DFT results

crystal, space group, case, theory, remark, enthalpy of formation [eV atom⁻¹], expt.
monoclinic Cs3NdAc2Te6, #12, -, r2SCAN+rVV10, -, -1.75, -
LiMnP2O7, P21, -, r2SCAN+U, -, -2.44, -
hexagonal GdCo3Ga2, #191, -, DFT-r2SCAN, -, -0.29, -
CuV2Te2O10, P-1, -, r2SCAN+U, -, -1.66, -
CsTlTi4V6O24, P21, -, r2SCAN+U, -, -2.63, -
orthorhombic VPd5, #65, -, SevenNet-l3i5 (machine-learned potential), -, -0.19, -
rhombohedral TlInS2, #160, -, SCAN, -, -0.66, -
CsKNa2Mg4As4, I4mm, -, DFT-r2SCAN, -, -0.78, -
monoclinic K2SrUSe4, #10, -, r2SCAN+rVV10, -, -1.79, -
monoclinic CuNb4Te2Se6, #12, -, r2SCAN+rVV10, -, -0.81, -
tetragonal K2PtH4, #139, -, DFT-HSE06, -, -0.48, -
CuAu-ordered CuGaSe2, -, -, r2SCAN+rVV10, -, -0.55, CuGaSe2 (I-42d): formation enthalpy -316.6 kJ/mol
hexagonal HfSiC2, #186, -, WC, -, -0.07, -
triclinic FeCrF5, #2, -, r2SCAN+U, -, -2.79, -
hexagonal NbMo2Ru3, #187, -, MACE-MPA-0 (machine-learned potential), -, 0.07, -
trigonal Bi2TeSeBr2, #156, -, r2SCAN+rVV10, -, -0.58, -
monoclinic Li3VF6, -, -, r2SCAN+U, -, -3.21, -
tetragonal Mn2FeAl4Si2, #139, -, DFT-r2SCAN, -, -0.30, -
orthorhombic PdAgZn4, #65, -, DFT-r2SCAN, -, -0.22, -
rhombohedral Ta3Ru3Ga2, #160, -, optB88-vdW, doubtful: it includes the strain energy of another functional's geometry, -0.28, -
W3.75Nb1.25Si3, #140, randomly substituted solid solution, DFT-r2SCAN, -, -0.30, -
Cu2O(SeO4), C2/c, -, r2SCAN+U, -, -0.74, -
rhombohedral LaZnPS, #166, -, DFT-r2SCAN, -, -1.38, -
ZrNbS3, P1, -, r2SCAN+rVV10, -, -1.66, -
orthorhombic Na4CoAuO5, #63, -, r2SCAN+U, -, -1.35, -
alpha-Hg2MoO4, C2/c, -, DFT-r2SCAN, -, -1.40, -
monoclinic PbMgSn2Cl8, #10, -, r2SCAN+rVV10, -, -1.46, -
LuCuOTe, P4/nmm, -, r2SCAN+D3(BJ)-ATM, -, -1.97, -
orthorhombic Ti3Se4, #65, spin polarization neglected, DFT-r2SCAN, -, -1.25, -
In3P2As, Immm, -, mBEEF, -, 0.02, -
Cs3PCl7, P4/mbm, -, r2SCAN+rVV10, -, -1.64, -
orthorhombic CsAgZnSe2, #67, -, r2SCAN+rVV10, -, -0.87, -